monoclinic CuZnMg2O4 (space group Pm, No. 6) was studied in HSEsol (remark: another spin order may be lower), where its total magnetic moment per formula unit equals 1.00 μB. tetragonal In2CuPSe2 (space group I-4m2, No. 119) was studied in r2SCANh, where its total spin moment equals 0.00 μB/formula unit. tetragonal Zr3Te2 (space group I4/mmm, No. 139) was studied in r2SCAN+D4, where its total spin moment per formula unit equals 0.00 μB. Within DFT-PBEsol, tetragonal Ni9PtRu2 (space group P4/mmm, No. 123) (remark: another spin order may be lower) is found to have a net magnetic moment per formula unit of 8.16 μB. Within DFT-r2SCAN, tetragonal Co3LiS4 (space group I-42m, No. 121) is found to have a magnetic moment of 2.0 μB per formula unit. Within DFT-r2SCAN, monoclinic MnCoY2O6 (space group P21/c, No. 14) is found to have a net moment per formula unit of 0.00 μB. Within WC, NpRu2Si2 (space group I4/mmm) (remark: other calculations of this phase find no net moment) is found to have a net moment of 3.44 μB/formula unit. orthorhombic Sn2MnSbO8 (space group Cmmm, No. 65) was studied in r2SCAN+U, where its total magnetic moment equals 0.00 μB/formula unit. cubic NbNa3O4 (space group P-43m, No. 215) was studied in DFT-r2SCAN, where its magnetic moment per formula unit equals 0.00 μB. orthorhombic AlCrTa (space group Imma, No. 74) was studied in DFT-r2SCAN, where its total magnetic moment equals 0.00 μB/formula unit. Within r2SCAN+rVV10, triclinic NiBr2F8 (space group P-1, No. 2) is found to have a total spin moment of 0.00 μB/formula unit. Within r2SCAN+D3, orthorhombic Mg(ClO4)2·6H2O (space group Pmn21, No. 31) is found to have a net moment per formula unit of 0.00 μB. Na2ScCrS4 (space group P2/m) was studied in DFT-r2SCAN, where its net magnetic moment equals 0.00 μB per formula unit. Within DFT-r2SCAN, triclinic YRbCs2F6 (space group P-1, No. 2) is found to have a net moment of 0.00 μB/formula unit. Within DFT-r2SCAN, CdZn4S5 (space group I-4) is found to have a magnetic moment of 0.00 μB/formula unit. orthorhombic ZnCdP4 (space group C2221, No. 20) was studied in HSEsol, where its total spin moment equals 0.00 μB per formula unit.